Q: What does r2SCAN with HSE06 band edges give for interstitial O in β-HfMo2O8 (C2/c)?
A: The number of unpaired electrons (q = +2) is 2, the number of unpaired electrons (q = 0) is 0.00 and the number of unpaired electrons (q = -2) is 0.00.

Q: What does r2SCAN with HSE06 band edges give for a native B interstitial in CaB4S7 (Pmn21, no. 31) (remark: further charges may be stable)?
A: The number of unpaired electrons (q = +3) is 0.00, the number of unpaired electrons (q = +2) is 1, the number of unpaired electrons (q = +1) is 0.00 and the number of unpaired electrons (q = -1) is 0.00.